Calculated properties

Crystal & Symmetry & Theory & Remark & Result \\
\hline
θ-alumina & - & PET-OMAD-S (machine-learned potential) & - & unit-cell volume 188.7 Å³; number of atoms in the cell 20 \\
BaSrGe & Pnma & r²SCAN & - & conventional cell volume (12 atoms) 437.8 Å³ \\
K6Co2O7 & P21/c & r2SCAN+U & - & unit cell volume 542.4 Å³; number of atoms in the cell 30 \\
LiCu5I6 & C2 & r2SCAN+rVV10 & - & conventional cell volume (24 atoms) 659.8 Å³ \\
Nb3AlC & Cmcm & r²SCAN & - & volume of the unit cell 301.0 Å³; number of atoms in the cell 20 \\
TlNiRhCl6 & P312 & r2SCAN+U+rVV10 & - & cell volume V 230.6 Å³; number of formula units Z 1; volume per atom 25.62 Å³ \\
manganese niobate (MnNb2O6) & P21/c & r²SCAN & - & volume of the unit cell (Z = 4) 421.6 Å³ \\
InSbSTe2 & Cm & MS1 & doubtful: it relaxed to a cell whose proportions differ from the given one's by over 8% & unit cell volume (20 atoms) 604.7 Å³ \\
MgSn2O3 & P3m1 & r²SCAN & - & unit cell volume 223.0 Å³; number of formula units Z 2; volume per atom 18.58 Å³ \\
CaSbSe2F & P4/nmm & PET-MAD-S 1.6+D3(BJ) (machine-learned potential) & - & unit cell volume (Z = 2) 223.8 Å³; volume per atom 22.38 Å³ \\
Bi4SSe3Te2 & C2/m & PBE+D4 & - & unit-cell volume 598.2 Å³; number of atoms in the cell 20 \\
Ta6CuAu & P4/mmm & r²SCAN & - & conventional cell volume (Z = 2) 274.7 Å³ \\
MgCd3ZnTe5 & R3m & PET-OMat-S (machine-learned potential) & - & volume of the conventional unit cell (hexagonal axes) 1038 Å³; number of atoms in the cell 30 \\
BaCa2Mg2Ga2 & R-3m & r²SCAN & - & cell volume (hexagonal axes, 21 atoms) 630.6 Å³; volume per atom 30.03 Å³ \\
Co2AlNi & Pmmm & PBE & - & unit cell volume 45.64 Å³; number of atoms in the cell 4 \\
Sc3SiTe2 & P-3m1 & r²SCAN & - & volume of the conventional unit cell 144.1 Å³; number of formula units Z 1 \\
Sn2STeSe2 & Cm & LDA & - & volume of the unit cell 383.2 Å³; number of formula units Z 2; volume per atom 31.93 Å³ \\
CaPb3Te4 & Cmmm & r²SCAN & - & unit cell volume (16 atoms) 551.2 Å³; volume per atom 34.45 Å³ \\
LuTaO4 & P2/c & PET-OMAD-S (machine-learned potential) & - & volume of the unit cell 149.6 Å³; number of formula units Z 2; volume per atom 12.46 Å³ \\
Sr3ZnO4 & R-3c & r²SCAN & - & volume of the unit cell (hexagonal axes, 48 atoms) 750.2 Å³ \\
RuCoCuAl3 & Amm2 & CHGNet 0.3.0 (machine-learned potential) & - & unit cell volume (12 atoms) 153.7 Å³; volume per atom 12.81 Å³ \\
LaAgPb & P63mc & r²SCAN & - & unit cell volume (6 atoms) 165.7 Å³ \\
Mg6Ga3Sn & P21/c & r²SCAN & - & conventional cell volume (20 atoms) 426.4 Å³ \\
calcium thorium phosphate (CaTh(PO4)2) & Pnma & r²SCAN & - & volume of the unit cell 627.4 Å³; number of formula units Z 4; volume per atom 13.07 Å³ \\